1. Fe3Ni4 (space group Immm): r2SCAN+SOC spin magnetisation 1.72 T